Simulation summary

SrCoS2 [P4/nmm]; PBEsol+DMFT; maximum long-time d-shell magnetic moment in the paramagnetic phase 0.621 μB; maximum equal-time d-shell moment 1.544 μB; quasiparticle mass renormalization 1.918